First-principles data

Sr3ZrHfTiO9 [Amm2] was studied in LDA, where its unit cell volume (Z = 2) equals 388.3 Å³.
MoPd2 [R-3m] was studied in r²SCAN, where its unit cell volume (hexagonal axes, Z = 3) equals 135.5 Å³.
SrIr5Ge3 [P63/m] was studied in r²SCAN, where its unit cell volume equals 885.6 Å³ and its number of formula units Z equals 6.
Si(CN2)2 [P-4n2] was studied in GGA-PBE, where its unit cell volume equals 283.8 Å³ and its number of formula units Z equals 2.
AuAg2Sn [P-3m1] was studied in PBEsol+D3(BJ), where its unit cell volume (Z = 1) equals 71.89 Å³ and its volume per atom equals 17.97 Å³.
YPaPt2 [Pmn21] was studied in r²SCAN, where its unit cell volume equals 178.4 Å³, its number of formula units Z equals 2 and its volume per atom equals 22.30 Å³.
Within r²SCAN, Mg8TiHg7 [I4/mmm] is found to have a unit cell volume (Z = 2) of 656.3 Å³.
Within r²SCAN+rVV10, BaPb(CO3)2 [P-1] is found to have a unit cell volume of 288.0 Å³ and a number of atoms in the cell of 20.
Within r²SCAN, CsCl-type NbRu is found to have a unit cell volume of 31.66 Å³, a number of formula units Z of 1 and a volume per atom of 15.83 Å³.
Within vdW-DF-C09, HfPtS4 [P2/m] is found to have a unit cell volume (Z = 1) of 117.7 Å³.
Within SevenNet-l3i5 (machine-learned potential), Ta2Al3 [C2/m] (remark: doubtful: it relaxed to a cell whose proportions differ from the given one's by over 8%) is found to have a unit cell volume (Z = 2) of 164.3 Å³.
LiHSe [Ama2] was studied in LDA, where its unit cell volume equals 199.3 Å³ and its number of atoms in the cell equals 12.